Simulation summary

formula & space group & method & result \\
\hline
CuRb$_{4}$F$_{7}$ & C2/m & DFT (r2SCAN) & minimum Cu–F interatomic distance 1.86 Å; minimum Rb–F interatomic distance 2.69 Å \\
SnRh$_{12}$Ti$_{3}$ & P4/mmm & DFT (r2SCAN) & minimum Ti–Rh interatomic distance 2.65 Å; shortest Rh–Rh bond length 2.69 Å; minimum Rh–Sn interatomic distance 2.72 Å \\